formula	symmetry	case	functional	remark	result
PbLa3I3	No. 214	-	r2SCAN+rVV10	metallic, and in good metals electrons carry most of the heat	Pugh ratio (K/G) 1.96; vl 2.92 km s⁻¹; transverse sound velocity 1.61 km s⁻¹; mean sound velocity vm 1.79 km s⁻¹; Debye temperature θD 158 K; κph,min 0.30 W/m-K
CdInSbTe	No. 160	C_Sb center	r2SCAN+rVV10 with HSE06 band edges	-	(0/-1) thermodynamic transition level above the valence band edge 0.03 eV; (0/-1) thermodynamic transition level below the conduction band edge 0.78 eV
Cu2CdGeTe3S	No. 8	valence-band holes	HSE06 + SOC	-	max. power factor/τ (Seebeck magnitude ≥ 100 μV/K, T = 300 K) 3.4 ×10¹⁰ W/(m K² s); max. power factor/τ (Seebeck magnitude ≥ 100 μV/K, T = 600 K) 21 ×10¹⁰ W/(m K² s)
TiRhGe	No. 189	-	DFT (r2SCAN)	-	Ti 3d orbital occupancy per atom 2.8; EF-referenced center of mass of the occupied Ti 3d partial DOS -2.08 eV; Rh 4d orbital occupancy per atom 8.3; EF-referenced center of mass of the occupied Rh 4d partial DOS -3.23 eV; Ge 4s orbital occupancy per atom 1.4; EF-referenced center of mass of the occupied Ge 4s partial DOS -9.78 eV